First-principles data

| formula | symmetry | case | functional | ħω_max [meV] |
|---|---|---|---|---|
| L10 PtZn | P4/mmm, No. 123 | - | r2SCAN meta-GGA | 27 |
| HfZrO4 | P21, No. 4 | free holes | PBEsol on HSE06 bands+SOC | 98 |
| Sm3Ga | Pm-3m, No. 221 | - | r2SCAN meta-GGA | 19 |
| Y3As2S | Immm, No. 71 | - | r2SCAN meta-GGA | 31 |
| TiPdPtAu | I-4m2, No. 119 | - | PBEsol+SOC | 31 |
| WGe2 | Pnma, No. 62 | - | r2SCAN meta-GGA | 36 |
| La3TiSb5 | P63/mcm, No. 193 | - | r2SCAN meta-GGA | 27 |
| 4H-Au | P63/mmc, No. 194 | - | PBEsol+SOC | 19 |